- C3H3N3O2 in P21/c: r²SCAN+rVV10 ΔHf -0.13 eV/atom
- monoclinic BaYAlTiO6 in Pc, #7: MS2 ΔHf -3.28 eV/atom